First-principles data

Compound & Symmetry & Functional & Result \\
\hline
orthorhombic Sm$_{2}$VO$_{5}$ & Pnma, no. 62 & r²SCAN+U & cell volume (Z = 4) 450.9 Å³ \\
TiRh4Zn2Al & P4/mmm & r2SCAN meta-GGA & cell volume (8 atoms) 108.0 Å³; volume per atom 13.50 Å³ \\
tetragonal TiRuIr$_{2}$ & P4/mmm, no. 123 & r2SCAN meta-GGA & cell volume (4 atoms) 56.76 Å³; volume per atom 14.19 Å³ \\
monoclinic InGa$_{3}$Nb$_{12}$O$_{36}$ & Cm, no. 8 & r²SCANh & cell volume 1264 Å³; number of formula units Z 2; volume per atom 12.15 Å³ \\
hexagonal TiNiIr & P6$_{3}$/mmc, no. 194 & r2SCAN meta-GGA & cell volume (6 atoms) 79.02 Å³ \\
trigonal ordered InSe$_{0.25}$S$_{0.75}$ & P3m1, no. 156 & PBE+D3(BJ) & cell volume (8 atoms) 217.0 Å³ \\
hexagonal HgGa$_{2}$Si$_{4}$Se$_{2}$ & P6$_{3}$/mmc, no. 194 & r²SCAN+rVV10 & cell volume (18 atoms) 425.5 Å³ \\
wulfenite (PbMoO4) & I41/a & LAK & cell volume (24 atoms) 372.2 Å³ \\
orthorhombic TaV$_{2}$Ge$_{6}$ & C222, no. 21 & DFT (PBEsol) & cell volume 266.5 Å³; number of formula units Z 2 \\
rhombohedral YFeO$_{2}$ & R-3m, no. 166 & r²SCAN+U & cell volume (hexagonal axes) 188.6 Å³; number of formula units Z 3 \\
Ti3NbIr & P-1 & r2SCAN meta-GGA & cell volume (10 atoms) 161.6 Å³; volume per atom 16.16 Å³ \\
PbCaFeN2 & C2/m & PET-OMat-S (machine-learned potential) & cell volume 334.4 Å³; number of atoms in the cell 20; volume per atom 16.72 Å³ \\
tetragonal Ag$_{2}$SnSbSe$_{4}$ & I4/mmm, no. 139 & r²SCAN+rVV10 & cell volume 369.6 Å³; number of formula units Z 2; volume per atom 23.10 Å³ \\
rhombohedral YInTe$_{2}$ & R-3m, no. 166 & HSEsol & cell volume (hexagonal axes, 12 atoms) 392.4 Å³ \\
monoclinic OsAsTe & P2$_{1}$/c, no. 14 & r2SCAN meta-GGA & cell volume (12 atoms) 241.2 Å³ \\
orthorhombic In$_{4}$GaSb$_{3}$As$_{2}$ & Imm2, no. 44 & DFT (PBE) & cell volume 651.8 Å³; number of formula units Z 2; volume per atom 32.59 Å³ \\
CuCoS4 & P21/c & r2SCAN meta-GGA & cell volume (12 atoms) 179.9 Å³ \\
hexagonal Ti$_{2}$Co$_{3}$Si & P6$_{3}$/mmc, no. 194 & rMS-RPBEl & cell volume (Z = 2) 145.8 Å³; volume per atom 12.15 Å³ \\
PbBiO2I & I4mm & MACE-MPA-0 (machine-learned potential) & cell volume (Z = 2) 235.1 Å³; volume per atom 23.51 Å³ \\
cubic CaLaIr$_{2}$ & Fm-3m, no. 225 & HSE06 hybrid DFT & cell volume 338.6 Å³; number of formula units Z 4; volume per atom 21.16 Å³ \\
monoclinic ordered In$_{0.8}$Al$_{0.2}$N & Cm, no. 8 & DFT (PBEsol) & cell volume (20 atoms) 286.9 Å³ \\
orthorhombic MgMnSTe & Pmc2$_{1}$, no. 26 & r2SCAN meta-GGA & cell volume 216.9 Å³; number of formula units Z 2 \\
Ni & Fm-3m & PET-OMat-S (machine-learned potential) & cell volume (4 atoms) 43.06 Å³; volume per atom 10.77 Å³ \\
TaW2MoN4 & Pmm2 & DFT (PBEsol) & cell volume (Z = 1) 81.32 Å³ \\
cubic K$_{3}$ScCl$_{6}$ & Fm-3m, no. 225 & r2SCAN meta-GGA & cell volume 1252 Å³; number of formula units Z 4 \\
tetragonal LaAg$_{2}$F$_{8}$ & I422, no. 97 & r2SCAN meta-GGA & cell volume 352.7 Å³; number of formula units Z 2; volume per atom 16.03 Å³ \\
ScIrGa & Pnma & DFT (PBEsol) & cell volume (Z = 4) 199.5 Å³ \\
rhombohedral CdZn$_{6}$S$_{7}$ & R3m, no. 160 & r2SCAN meta-GGA & cell volume (hexagonal axes, Z = 3) 853.8 Å³ \\
tetragonal LaNbSe$_{4}$ & I4$_{1}$/a, no. 88 & TM & cell volume (Z = 4) 674.6 Å³ \\
monoclinic GaV$_{3}$O$_{9}$ & C2/c, no. 15 & r2SCAN meta-GGA & cell volume (Z = 4) 779.5 Å³; volume per atom 14.99 Å³ \\
Ru4GeSi & P4/mmm & HSE06 hybrid DFT & cell volume 88.80 Å³; number of formula units Z 1; volume per atom 14.80 Å³ \\
cubic K$_{2}$WCl$_{6}$ & Fm-3m, no. 225 & r2SCAN meta-GGA & cell volume (Z = 4) 933.2 Å³ \\